Computed values

1. YGa2AlAs4 (space group I-42m): r²SCAN+SOC unit cell volume 407.8 Å³, number of formula units Z 2
2. CsC2AsH6Se2 (space group C2/c): DFT-r2SCAN unit cell volume (Z = 4) 889.0 Å³
3. Ge1 In2 Na2 S6 (space group Cc): HSE06+D3 unit cell volume 1053 Å³, number of formula units Z 4
4. In3AlP4 (space group R3m): DFT-PBEsol unit-cell volume (hexagonal axes, 24 atoms) 577.9 Å³